When the (100) facet of orthorhombic zinc monoarsenide (As-terminated, with Zn beneath, from the bulk band edges) is calculated with r²SCAN, the CBM depth below vacuum is 4.41 eV.
When LaMn2Si2 (No. 139) (double counting: fixed, bands: pbesol, kelvin: 600) is calculated with PBEsol+DMFT at 600 K with a fixed double counting, the magnetic-ion PDOS normalized to the total DOS at the poorer DMFT gap edge (0 when the gap is absent or determined by a wide band) is 0.00 %.
We ran r2SCAN+U on NaMo2O2(PO4)(P2O7) (No. 2) and found that its paramagnetic Curie temperature θp is -9.9 K.
When Sr2ZnIn2 (No. 12) is calculated with r²SCAN, the formation energy from the elements is -0.47 eV/atom.
When SrMgSi4 (No. 191) is calculated with HSE06, the calculated VBM–CBM gap is 0.00 eV.
When Mg2Mn3TiS8 (No. 12) is calculated with r²SCAN, the formation energy from the elements is -1.23 eV/atom.
When Hg4Ti2Te3S (No. 164) is calculated with r²SCAN, the V/N is 26.6 Å³ per atom.
When a substitutional C impurity at the N site in MgGa2GeN4 (No. 121) (in the growth limit that most favours this defect) is calculated with r2SCAN with HSE06 band edges, the energy of defect formation with the Fermi level at the gap centre is 2.55 eV.
We ran r2SCAN shifted to the HSE06 gap on Tl2ZrF6 (No. 136) and found that its zero-frequency electronic refractive index is 1.62, its high-frequency relative permittivity is 2.64, its index of refraction at 589 nm is 1.65, its Δn(λ → ∞) is 0.026, its birefringence Δn at 589 nm is 0.028 and its Abbe no. is 35.
We ran r²SCAN on Cr5Se8 (No. 164) and found that its calculated VBM–CBM gap is 0.00 eV.
We ran r2SCAN+rVV10 on Ca5P3 (No. 62) and found that its conduction-band effective mass along b is 1.1 m₀, its a-axis electron effective mass is 1.4 m₀ and its effective mass of electrons along the crystallographic c axis is 1.8 m₀.
We ran r²SCAN on Ti6GaC4 (No. 63) and found that its titanium 3d density of states at the Fermi energy per eV per titanium atom is 0.64, its gallium 4s density of states at the Fermi energy per eV per gallium atom is 0.009, its gallium 4p density of states at the Fermi energy per eV per gallium atom is 0.17 and its carbon 2p density of states at the Fermi energy per eV per carbon atom is 0.078.